Formula; Space group; Method; Result
As2 Cu1 F8; C2/m, no. 12; r2SCAN+U+rVV10; calculated E_gap 2.8 eV
Cu5 Fe4; I4/mmm, no. 139; DFT (PBEsol); "theoretical density 8.806 g/cm³; average nearest-neighbor distance ⟨dNN⟩ 2.445 Å; unit cell dimension a 7.983 Å; c lattice constant 3.202 Å; average distance from the Cu site to its 12 nearest neighbors 2.545 Å"